{"formula": "Sr₁₂Mn₆O₂₃", "sg": "P-1", "xc": "r2SCAN+U", "mean Bader charge on strontium atoms [e]": 1.58, "mean Bader charge on manganese atoms [e]": 1.89, "mean Bader charge on oxygen atoms [e]": -1.32}
{"formula": "CuMg₁₄ZnO₁₆", "sg": "Pmmm", "xc": "r2SCAN+U", "mean Bader charge on copper atoms [e]": 1.15, "mean Bader charge on magnesium atoms [e]": 1.74, "mean Bader charge on zinc atoms [e]": 1.30, "mean Bader charge on oxygen atoms [e]": -1.68}
{"formula": "Zr5Mn4Cu", "sg": "P4/mmm", "xc": "r2SCAN", "mean Bader charge on zirconium atoms [e]": 0.89, "mean Bader charge on manganese atoms [e]": -0.81, "mean Bader charge on copper atoms [e]": -1.22}
{"formula": "Rb₈Sb₂S", "sg": "Immm", "xc": "r2SCAN+rVV10", "mean Bader charge on rubidium atoms [e]": 0.70, "mean Bader charge on antimony atoms [e]": -2.00, "mean Bader charge on sulfur atoms [e]": -1.57}